First-principles data

formula, space group, case, method, result
bismuth indium telluride (Bi2In4Te9), P21/m, (101)-oriented surface, "HSE06, as a correction to r2SCAN+rVV10", surface HSE06-calculated ionization energy (IE) 4.81 eV; HSE06 electron affinity of the most stable surface 3.95 eV
BaSrZnTeO6, P42/nnm, (111)-oriented surface, "HSE06, as a correction to r2SCAN+rVV10", surface HSE06-calculated ionization energy (IE) 5.86 eV; surface electron affinity (EA) from the HSE06 hybrid functional 2.85 eV
Na2(NH3)2Te, C2/m, (001)-oriented surface, "HSE06, as a correction to r2SCAN+rVV10", surface HSE06-calculated ionization energy (IE) 3.60 eV; surface electron affinity (EA) from the HSE06 hybrid functional 0.81 eV